Calculated properties

DFT-HSE06 gives the Ag(3d5/2) photoemission peak of LuAgSi [P-62m, no. 189] an EB referred to the Fermi level of 366.96 eV. DFT-r2SCAN predicts that the C(1s) photoemission peak of Y2B3C2 [Cmmm, no. 65] (reference: graphite, in space group 194) has an EB referred to the Fermi level of 282.19 eV, a core-level shift of -2.21 eV, an initial-state CLS of -1.24 eV and a final-state screening contribution to the chemical shift of -0.97 eV. DFT-r2SCAN gives the Pd(3d) photoemission peak of BaPdSn3 [I4mm, no. 107] (reference: palladium, in space group 225) an EB referred to the Fermi level of 336.60 eV, a core-level shift of 1.52 eV, an initial-state CLS of 0.78 eV and a final-state screening contribution to the chemical shift of 0.74 eV. DFT-HSE06 predicts that the C 1s core level of rock-salt TiC [Fm-3m] has an EB referred to the Fermi level of 281.09 eV.